AlScY2 [Imm2, No. 44] by r2SCAN => first-neighbor distance r(Sc–Al) 2.91 Å, first-neighbor distance r(Y–Al) 3.13 Å